Computed values

When TlBrF (Pm) is calculated with strained cells' stresses (r²SCAN), the longitudinal modulus, as AMSET was given it is 28 GPa. When TlAu2InTe4 (I222) (temperature: 600, bands: hse06, carriers: holes, doping: 19) is calculated with strained cells' stresses (r²SCAN), the longitudinal modulus, as AMSET was given it is 28 GPa. When CrZr6I12 (R-3) (temperature: 900, bands: hse06, carriers: holes, doping: 19) is calculated with strained cells' stresses (r²SCAN), the longitudinal modulus, as AMSET was given it is 28 GPa. When RbBiO2 (C2/c) is calculated with strained cells' stresses (r²SCAN+rVV10), the longitudinal modulus, as AMSET was given it is 55 GPa.